Computed values

Pd8Si2Te in C2/m by r²SCAN => perceptual lightness L* 79, CIE 1976 a* coordinate 1, b* 4, C* 4
NiSbF5 in P-1 by r2SCAN+U (remark: without LO-TO splitting) => maximum zone-center phonon frequency (no LO-TO splitting) 533 1/cm